Computed values

Compound  Symmetry  Method  Result
CuIn₃As₂S₂  P-4m2  HSE06  unit cell volume (Z = 1) 199.2 Å³; volume per atom 24.90 Å³
Au₂CdSiS₂Se₂  Fmm2  MACE-MPA-0 (machine-learned potential)  conventional cell volume 775.3 Å³; number of formula units Z 4
Hf₃ZrBi₂As₂  P3m1  optB88-vdW  unit cell volume 184.9 Å³; number of formula units Z 1; volume per atom 23.11 Å³
ZnSiPSb  Pmm2  PBEsol  unit-cell volume (4 atoms) 90.56 Å³; volume per atom 22.64 Å³
YInTe₃  Fddd  r2SCAN  volume of the unit cell (80 atoms) 2844 Å³
ZnIn2Te4  P-42m  r2SCAN  conventional cell volume (Z = 1) 240.3 Å³
Li2V3O7  P1  r2SCAN  cell volume (12 atoms) 123.1 Å³
BaCaMgH6  R3  r2SCAN  cell volume (hexagonal axes, Z = 3) 426.1 Å³
Ti5RuFe4  P4/mmm  PBEsol  cell volume V (Z = 1) 127.5 Å³; volume per atom 12.75 Å³
SrHfO₃ (strontium hafnate)  Cmcm  optB88-vdW  volume of the conventional unit cell 273.2 Å³; number of formula units Z 4
C₂₂H₃₆CdN₆O₁₀S₄  P-1  r2SCAN+rVV10  cell volume V (79 atoms) 722.9 Å³
Cs4ZnPAs  R3m  revPBE+D3(BJ)  conventional cell volume (hexagonal axes) 958.4 Å³; number of formula units Z 3
In₂GaAlS₆  Cm  PBEsol  conventional cell volume (20 atoms) 414.0 Å³
Au₇Zn₂Al  P3m1  r2SCAN  cell volume V 178.0 Å³; number of atoms in the cell 10
AuAg₄In  Cmmm  PBEsol  cell volume (12 atoms) 209.0 Å³; volume per atom 17.41 Å³
HgSnS  Cmme  r2SCAN+rVV10  unit cell volume (Z = 4) 299.3 Å³